* Mg2N in R-3m, spin-orbit: if heavy: r2SCAN meta-GGA phonon-limited resistivity at 300 K along the best direction in r2SCAN, with any correction for spin-orbit coupling 21.87 μΩ cm, ratio of the highest to the lowest resistivity by direction in r2SCAN, with any correction for spin-orbit coupling 1.38, phonon-limited resistivity at 77 K by Ziman's formula in r2SCAN, with any correction for spin-orbit coupling 2.60 μΩ cm, rise of the phonon-limited resistivity with temperature at 300 K in r2SCAN, with any correction for spin-orbit coupling 0.404 % per K, Drude lifetime of the electrons at 300 K in r2SCAN, with any correction for spin-orbit coupling 11.0 fs, plasma energy in r2SCAN, with any correction for spin-orbit coupling 4.29 eV
* delafossite AgRhO2 in R-3m, holes: r2SCAN + spin-orbit coupling (remark: The undoped crystal's own electrons and holes change the coefficient by 10 μV/K or more up to 10¹⁸ per cm³ at 600 K and up to 10¹⁹ at 900 K, and the second set's often at heavier doping and lower temperature too. Those values, of which some even have their sign reversed, hang on the gap, and on giving electrons and holes the same relaxation time. r2SCAN usually makes a gap too narrow. HSE06 gives these bands a gap of 2.12 eV) Seebeck coefficient at 900 K (doping 1e+18 per cm³) -306 μV/K, Seebeck coefficient at 900 K (doping 1e+19 per cm³) 220 μV/K, Seebeck coefficient at 900 K (doping 1e+20 per cm³) 459 μV/K, Seebeck coefficient at 900 K (doping 1e+21 per cm³) 270 μV/K
* (La2O3)0.457(HfO2)0.45(Al2O3)0.093 glass: r2SCAN with HSE06's shift (remark: a learned potential made the glass) calculated Tauc gap 5.389 eV, refractive index at 633 nm 2.035
* CuRe2O8·4H2O in P-1: r2SCAN+rVV10 energy above hull 0.0 meV/atom, cohesive energy 4.49 eV/atom, density 4.24 g/cm³, formation energy with spin-orbit coupling -1.308 eV/atom; vs experimental value: Cu(ReO4)2(H2O)4 (phase not stated): density = 3.73 g/cm³
* cubic SmRh (111)/tetragonal thallium indium ditelluride (100) stack: r2SCAN+rVV10 with HSE06 band edges (remark: this method failed a lab check: a barrier's change between two metals on one substrate; 4f levels left out) electron barrier 0.40 eV, hole barrier 0.51 eV
* Pd5Tl3(10-12) slab in P-3m1: r2SCAN meta-GGA surface energy 0.83 J/m²
* Ba2NiCu in R3m: HSE06 hybrid DFT (remark: doubtful: it includes the strain energy of another functional's geometry) formation energy -0.02 eV per atom
* KFeInH6 in P312: HSE06 hybrid DFT calculated least direct gap 3.22 eV, calculated band gap with spin-orbit coupling 3.18 eV
* Bi2SSe2 in R-3m: PET-OMAD-S+D3(BJ) (machine-learned potential) formation energy -0.43 eV per atom
* Ti2Mo2N3(100) slab in I4/mmm, 6.3 Å thick film: HSE06 hybrid DFT work function 3.17 eV
* Bi2CdO2Se2 in P42/nmc: Boltzmann equation in r2SCAN+rVV10 share of the lattice thermal conductivity that is tunnelling between modes at 300 K by the Boltzmann equation in r2SCAN 10.99 %, ratio of the best direction's lattice thermal conductivity to the worst's at 300 K by the Boltzmann equation in r2SCAN 3.36, lattice thermal conductivity in its worst direction at 300 K by the Boltzmann equation in r2SCAN 0.70 W/(m K), mean width of the phonons, as a share of their frequency, at 300 K by the Boltzmann equation in r2SCAN 4.39 %, mean lattice thermal conductivity at 300 K by the Boltzmann equation in r2SCAN 1.80 W/(m K)
* Gd2O2Te in I4/mmm, for T = 600 K: r2SCAN meta-GGA cubic forces at classical thermal displacements percent of harmonic 21, four phonon percent of heat carrying phonons scattering 17, tunnelling percent of conductivity 8